| compound | space group | case | functional | remark | result |
|---|---|---|---|---|---|
| cubic YAgCs₂Cl₆ | Fm3̄m, #225 | - | r²SCAN+rVV10 | - | bulk modulus K 32 GPa |
| monoclinic RbAmC₂O₆ | C2/c, #15 | - | r2SCAN | - | conduction-band density-of-states effective mass 9.6 m_e; Nc at 300 K 7.5e+20 per cm³; separation between the lowest conduction band and the next one of the same spin 0.00 eV; spin splitting between the conduction band edges 2.50 eV; effective hole mass 6.5 m_e; hole density-of-states effective mass 5.1 m_e |
| Ag2CuTeS4 | I-4 | - | r2SCAN | - | ΔHf -0.03 eV/atom |
| Pb2RhF8 | P-1 | - | HSE06 | - | maximum absolute site-projected moment within Rh spheres 0.61 Bohr magnetons |
| tetragonal Pd₅FeMn₂ | I4/mmm, #139 | - | r²SCAN + SOC | - | magnetocrystalline anisotropy K -0.91 MJ/m³; magnetic anisotropy energy (MAE) -0.22 meV per magnetic atom; spin-only saturation magnetization μ₀M_s 0.50 T |
| triclinic C₂₂H₁₂MnO₈ | P1̄, #2 | - | HSE06 | - | theoretical minimum direct band gap 3.29 eV |
| hexagonal elpasolite CrNaCs₂F₆ (112̄0) | - | terminated by 2 F, with Cs₂NaCrF₂ beneath | r²SCAN+U | - | energy of filled surface states above the top of the valence band 0.71 eV; azimuthally averaged tensile surface stress 0.0 N/m |
| hexagonal WMnLa₃O₆S₃ | P6₃/m, #176 | - | r2SCAN | - | 5d-projected electron count per La site in the occupied bands 1.2; centre of gravity of the occupied La 5d states with respect to the top of the valence band -4.09 eV; 4f-projected electron count per La site in the occupied bands 0.2; centre of gravity of the occupied La 4f states with respect to the top of the valence band -3.08 eV; 3d-projected electron count per Mn site in the occupied bands 5.3; centre of gravity of the occupied Mn 3d states with respect to the top of the valence band -3.45 eV |
| monoclinic PbTeO₄ | C2/c, #15 | - | r2SCAN | - | C46 -9.1 GPa |
| orthorhombic MoNa₃O₃N | Pmn2₁, #31 | electrons in the conduction band | HSE06 + SOC | - | Seebeck coefficient (1e+18 cm⁻³ doping, 600 K) -672 μV K⁻¹; Seebeck coefficient (1e+19 cm⁻³ doping, 600 K) -475 μV K⁻¹; Seebeck coefficient (1e+20 cm⁻³ doping, 600 K) -287 μV K⁻¹; Seebeck coefficient (1e+21 cm⁻³ doping, 600 K) -142 μV K⁻¹ |
| orthorhombic RhBa₄SbO₈ | Cmmm, #65 | Rh antisite on the Sb site, in the growth that favours it most | r²SCAN with HSE06 band edges | further charges may be stable | energy of formation for net charge -2 with the electron chemical potential at the VBM 2.93 eV |
| tetragonal Al₅FeTi | P4/mmm, #123 | - | r2SCAN | - | mean Ti Bader volume 12.0 Å³; mean Fe Bader volume 29.4 Å³; mean Al Bader volume 13.2 Å³ |
| CoReO4 | Cmmm | - | r²SCAN+U | - | shear elastic modulus 85.0 GPa; tensile modulus 221 GPa; Poisson's ratio (μ) 0.30; volumetric mass density 7.93 g cm⁻³; bulk modulus of elasticity 175 GPa; universal anisotropy factor AU 1.4 |
| orthorhombic MgGeN₂ (010) | - | - | DD-RSH-CAM, as a correction to r²SCAN | - | depth of the valence band maximum below the vacuum level from DD-RSH-CAM 6.91 eV; depth of the DD-RSH-CAM conduction band minimum below the vacuum level 2.05 eV |
| Bi4B6O15 | C2/c | - | r2SCAN | - | 2p-projected electron count per O site in the occupied bands 4.9; centre of gravity of the occupied O 2p states with respect to the top of the valence band -3.35 eV |
| cubic GeTe (100) with a TaBO₄ (110) overlayer | - | - | r²SCAN+rVV10 | - | W_sep 0.439 J m⁻²; minimum interfacial distance 1.92 Å; dipole-induced potential shift at the interface 0.736 eV |
| tetragonal GaMnHf₂ | P4/mmm, #123 | - | r2SCAN | - | density of electronic states at εF 0.19 per eV per atom |
| orthorhombic Ni₄Y₃P₄ | Immm, #71 | - | r2SCAN | - | cell volume per atom 15.0 Å3/atom |
| orthorhombic ThMnBa₂Se₅ | Cmc2₁, #36 | - | r2SCAN | - | Neel temperature 23 K; magnetic transition temperature (MFA) 114 K; Weiss temperature θW -114 K; magnon bandwidth W 12 meV; maximum spin-wave velocity 7.9 km s⁻¹ |
| cubic AgTlF₃ | Pm3̄m, #221 | - | r2SCAN | - | ΔHf -1.60 eV/atom |
| monoclinic InZnLi | C2/m, #12 | - | SOGGA | - | theoretical Eg 0.00 eV |
| monoclinic In₅Au₂Sc₄ | P2/m, #10 | - | r2SCAN | - | ρλ along the worst axis 32.7 ×10⁻¹⁶ Ω m² |
| tetragonal PtIrFeNb | I4̄m2, #119 | - | r2SCAN | - | real part of the relative permittivity at 633 nm 13; ε2 at 633 nm 31 |
| RbKNaSb | F-43m | neutral Na vacancy, 32-atom cell | r2SCAN | - | net magnetic moment of the simulation cell (spin only) 0.984 Bohr magnetons; highest spin moment of any atom 0.129 Bohr magnetons |
| monoclinic Ga₂Pt₄Ba₃ | C2/m, #12 | - | r2SCAN | - | partial DOS of Ba 5d states at EF per eV and Ba atom 0.35; partial DOS of Pt 5d states at EF per eV and Pt atom 0.19; partial DOS of Ga 4s states at EF per eV and Ga atom 0.073; partial DOS of Ga 4p states at EF per eV and Ga atom 0.48 |
| Tl2Ag2MnO6 | C2/m | - | r²SCAN shifted to the HSE06 gap | - | refractive index at 589 nm at 19° to the c axis 2.49; nb(589 nm) 2.71; index of refraction at 17° to the a-axis for a wavelength of 589 nm 2.80 |
| monoclinic GaNaAs | C2/m, #12 | - | B3LYP | - | cell volume per atom 24.4 Å3/atom |
| orthorhombic Al₄AuRhSr₂ | Amm2, #38 | - | r2SCAN | metallic, and in good metals electrons carry most of the heat | B/G ratio 1.61; vl 4.46 km s⁻¹; transverse sound velocity 2.60 km s⁻¹; average elastic wave velocity vm 2.88 km s⁻¹; Debye temperature 303 K; minimum phonon thermal conductivity 0.67 W/(m K) |
| tetragonal CdLiAsS₄ | I4̄, #82 | - | r²SCAN+rVV10 | - | conduction-band density-of-states effective mass 1.3 m_e; Nc at 300 K 3.5e+19 per cm³; energy separation to the next conduction band 1.69 eV; effective hole mass 1.2 m_e; hole density-of-states effective mass 1.8 m_e; VB effective density of states at 300 K 6.1e+19 per cm³ |
| kagome V₃KSb₅ | - | - | TM | - | density of electronic states g(E) within roughly 0.4 eV on either side of the Fermi level 0.602 states/eV per atom |
| trigonal CrBiTeO₆ | P3̄1c, #163 | - | r²SCAN+U | - | 6s-projected electron count per Bi site in the occupied bands 1.9; centre of gravity of the occupied Bi 6s states with respect to the top of the valence band -8.50 eV; 6p-projected electron count per Bi site in the occupied bands 1.2; centre of gravity of the occupied Bi 6p states with respect to the top of the valence band -4.63 eV; 3d-projected electron count per Cr site in the occupied bands 4.1; centre of gravity of the occupied Cr 3d states with respect to the top of the valence band -2.04 eV |
| trigonal NpTlNaF₆ | P3̄1c, #163 | - | r²SCAN+U | - | 6s-projected electron count per Tl site in the occupied bands 1.9; centre of gravity of the occupied Tl 6s states with respect to the top of the valence band -2.49 eV; 6p-projected electron count per Tl site in the occupied bands 0.3; centre of gravity of the occupied Tl 6p states with respect to the top of the valence band -3.97 eV; 6d-projected electron count per Np site in the occupied bands 1.2; centre of gravity of the occupied Np 6d states with respect to the top of the valence band -4.38 eV |